{"compound": "Ba5As2O2", "space_group": "Ima2, #46", "method": "r²SCAN", "band gap Eg neglecting spin-orbit coupling (r2SCAN) [eV]": 1.41}